With r2SCAN+rVV10, we obtain for tetragonal ZnAl2Se4 (zinc aluminum selenide) (I-4) a cell volume (Z = 2) of 332.5 Å³.
Calculations on trigonal CaHf(PO4)2 (P-3m1) with r²SCAN yield a unit-cell volume (12 atoms) of 157.0 Å³.
With LDA, we obtain for monoclinic CdZnCl2Br2 (Cm) a cell volume of 285.1 Å³ and a number of formula units Z of 2.
With PBE+D3(BJ), we obtain for rhombohedral Bi2S3 (bismuth sulfide) (R-3m) a cell volume V (hexagonal axes, 15 atoms) of 381.2 Å³.
Calculations on hcp Ru (P63/mmc) with r2SCAN+D4 yield a cell volume V (2 atoms) of 26.84 Å³.
Calculations on CaMgSn3O8 (P63mc) with HSE06 yield a unit-cell volume of 344.8 Å³ and a number of atoms in the cell of 26.
Calculations on orthorhombic Rb2CuPtO4 (Amm2) with r²SCAN yield a unit-cell volume (16 atoms) of 330.6 Å³.
Calculations on monoclinic NbWSe4 (P2/m) with BEEF-vdW yield a conventional cell volume (6 atoms) of 138.0 Å³ and a volume per atom of 23.00 Å³.